Formula, Space group, Theory, Remark, Result
Sr4TiN4, "P-1, #2", HSE, -, unit cell volume 328.7 Å³; number of atoms in the cell 18; volume per atom 18.26 Å³
ZnPt4Ni2Pd2, "Imm2, #44", HSE, -, unit cell volume 258.1 Å³; number of atoms in the cell 18
TiIrO4, "Cmmm, #65", vdW-DF-cx, -, unit cell volume 127.5 Å³; number of atoms in the cell 12; volume per atom 10.62 Å³
ordered Mg0.5Hg0.5S, "P-4m2, #115", r²SCAN, -, unit cell volume 97.00 Å³; number of atoms in the cell 4; volume per atom 24.25 Å³
TiSnO4, "I-4m2, #119", GGA-PBEsol, -, unit cell volume 152.3 Å³; number of formula units Z 2
MgSr, "Pm-3m, #221", TPSS, -, unit cell volume (Z = 1) 72.75 Å³
C4H6As10, "P21/c, #14", rVV10, -, unit cell volume (Z = 2) 719.5 Å³; volume per atom 17.99 Å³
In4As3Sb, "Pmm2, #25", PET-OMat-S (machine-learned potential), -, unit cell volume 250.4 Å³; number of formula units Z 1; volume per atom 31.30 Å³
LiNiMnO4, "Imma, #74", HSE, -, unit cell volume (Z = 4) 264.3 Å³
V2O3F, "P21, #4", r²SCAN+U, -, unit cell volume (12 atoms) 123.8 Å³
Y4Ni2AlGa, "P4/mmm, #123", r²SCAN, -, unit cell volume 169.5 Å³; number of formula units Z 1
MgCrN2, "Pna21, #33", r²SCAN, -, unit cell volume (16 atoms) 186.4 Å³
MgCdZn4P4, "C2/m, #12", GGA-PBEsol, -, unit cell volume 348.5 Å³; number of formula units Z 2
TbRhH2, "Fm-3m, #225", r²SCAN, -, unit cell volume (Z = 4) 185.0 Å³; volume per atom 11.56 Å³
Hf2ZrTiN4Br4, "Fmm2, #42", MACE-MPA-0+D3(BJ) (machine-learned potential), -, unit cell volume 971.0 Å³; number of formula units Z 4; volume per atom 20.23 Å³
ScCu2InO4, "P-3m1, #164", SevenNet-l3i5 (machine-learned potential), -, unit cell volume 108.9 Å³; number of atoms in the cell 8
CsPb2Nb3O10, "Pmc21, #26", HSEsol, -, unit cell volume 472.0 Å³; number of atoms in the cell 32; volume per atom 14.75 Å³
SnSi2, "Imm2, #44", GGA-PBE, -, unit cell volume (12 atoms) 301.4 Å³
AgTe, "Pnma, #62", vdW-DF2, it relaxed far from the starting structure, unit cell volume 1019 Å³; number of atoms in the cell 32
ScAuAg, "I4mm, #107", LDA, -, unit cell volume (6 atoms) 104.2 Å³; volume per atom 17.37 Å³
α-cadmium monouranate, -, r²SCAN, -, unit cell volume (hexagonal axes) 226.4 Å³; number of formula units Z 3
ordered Sn0.125Si0.375Ge0.5, "P3m1, #156", LDA, -, unit cell volume (8 atoms) 183.2 Å³
dihafnium silicide, "P63/mmc, #194", r²SCAN, -, unit cell volume 109.2 Å³; number of atoms in the cell 6
ordered Zr0.5Ti0.5C, "P-3m1, #164", r²SCAN+SOC, -, unit cell volume (12 atoms) 139.5 Å³
Pb4SnSe4Te, Cm, GGA-PBEsol, doubtful: it relaxed to a cell whose proportions differ from the given one's by over 8%, unit cell volume (20 atoms) 578.1 Å³; volume per atom 28.91 Å³
PdCuGa, C2/m, r²SCAN, -, unit cell volume 163.3 Å³; number of formula units Z 4; volume per atom 13.61 Å³
YV2Ga2, "I4/mmm, #139", LDA, -, unit cell volume 165.2 Å³; number of atoms in the cell 10
Ba4Tl3InSb4, "Cm, #8", r²SCAN, -, unit cell volume (Z = 2) 930.3 Å³
AgTaW2, "Cmm2, #35", GGA-PBEsol, -, unit cell volume 130.8 Å³; number of atoms in the cell 8; volume per atom 16.35 Å³
InAlO3, "R3m, #160", r²SCAN, -, "unit cell volume (hexagonal axes, Z = 3) 163.4 Å³"
FeCr2SnO6, "R3, #146", r²SCAN, -, "unit cell volume (hexagonal axes, 30 atoms) 316.1 Å³; volume per atom 10.54 Å³"
BaSrAl4O8, "P1, #1", GGA-PBEsol, -, unit cell volume 200.0 Å³; number of formula units Z 1; volume per atom 14.28 Å³